crystal, symmetry, method, electron band mass [m₀]
Ba5Bi2OTe, P4/mmm, SCAN, 0.22
CdMnS2, P3m1, r2SCAN, 0.28